{"formula": "Sc2WC2", "sg": "C2/c, #15", "xc": "DFT (PBEsol)", "Debye temperature (elastic) [K]": 541.4}
{"formula": "ordered InP0.75Sb0.25", "sg": "Pmm2, #25", "xc": "DFT (PBEsol)", "Debye temperature (elastic) [K]": 259.4}
{"formula": "BaPd8P2", "sg": "C2/m", "xc": "DFT (PBEsol)", "Debye temperature (elastic) [K]": 297.2}
{"formula": "Na2MgCoF6", "sg": "R3, #146", "xc": "CAM-B3LYP", "Debye temperature (elastic) [K]": 479.6}
{"formula": "Ru3AsP", "sg": "P3m1", "case": "1 + 1 superlattice", "xc": "PET-OMAD-S (machine-learned potential)", "Debye temperature (elastic) [K]": 347.3}
{"formula": "Li2Sc2SiS6", "sg": "Cc, #9", "xc": "DFT (PBEsol)", "Debye temperature (elastic) [K]": 278.2}
{"formula": "Eu3Sn2Se2Te3", "sg": "C2/m, #12", "xc": "DFT (PBEsol)", "Debye temperature (elastic) [K]": 208.2}
{"formula": "Sc2Pd2ZnAu", "sg": "Amm2", "xc": "DFT (PBEsol)", "Debye temperature (elastic) [K]": 288.8}